Calculated properties

IrCoAgF6 (#163); r2SCAN+U; ⟨μ_spin(Co)⟩ including induced moments: 3 μB
SnGeMoO6 (#102); r²SCAN; ⟨μ_spin(Mo)⟩ including induced moments: 2 μB
InPt6Mo (#123); r²SCAN; ⟨μ_spin(Mo)⟩ including induced moments: 1.09 μB
Pt2CoTi3 (#123); r²SCAN; ⟨μ_spin(Co)⟩ including induced moments: 2.15 μB